{"formula": "K₄InBr₄Cl", "sg": "I4/m", "xc": "HSE06", "calculated least direct gap [eV]": 3.88, "calculated band gap with spin-orbit coupling [eV]": 3.82}
{"formula": "Bi₂TeS₂", "sg": "R3m", "xc": "HSE06", "calculated least direct gap [eV]": 1.15}
{"formula": "SrFeVO5", "sg": "C2/c", "xc": "r2SCAN+U", "calculated least direct gap [eV]": 2.21}
{"formula": "BaCdPoO", "sg": "P6₃mc", "xc": "HSE06", "calculated least direct gap [eV]": 1.56, "calculated band gap with spin-orbit coupling [eV]": 0.79, "calculated least direct gap with spin-orbit coupling [eV]": 0.80}